Computed values

r2SCAN+rVV10 run on claudetite (As₂O₃) in No. 14 finished: 4s-projected electron count per As site in the occupied bands = 1.4, arsenic 4s band centre (filled states only, valence band top at zero) = -6.78 eV, 4p-projected electron count per As site in the occupied bands = 1.7, arsenic 4p band centre (filled states only, valence band top at zero) = -3.67 eV, 2p-projected electron count per O site in the occupied bands = 4.9, oxygen 2p band centre (filled states only, valence band top at zero) = -3.25 eV